At the r²SCAN+rVV10 level, Bi1 La6 Se3 Sn2 (space group #12) shows a n(Se 4p) per atom summed over filled states of 4.6 and a centre of gravity of the occupied Se 4p states with respect to the Fermi energy of -4.00 eV.